At the r2SCAN level, KNaSmTaO5 (P4/nmm) shows a ΔH_f of -2.99 eV atom⁻¹.
At the r2SCAN+rVV10 level, GeI3 (R-3) shows a ΔH_f of -0.30 eV atom⁻¹.
According to r2SCAN, Sc2Pd4GaSn (R-3m) has a ΔH_f of -0.88 eV atom⁻¹.
According to HSE06, Pb5S2Se2Te (R3m) has a ΔH_f of -0.55 eV atom⁻¹.
According to r2SCAN, Fe3Ni2 (R-3m) has a ΔH_f of -0.01 eV atom⁻¹.
At the r2SCAN+rVV10 level, Bi3SbS6 (P21/m) shows a ΔH_f of -0.42 eV atom⁻¹.
At the PBEsol level, VCo2Zn (P4/mmm) shows a ΔH_f of -0.17 eV atom⁻¹.
At the r2SCAN+rVV10 level, C13H10Cl2O3 (P-1) shows a ΔH_f of -0.21 eV atom⁻¹.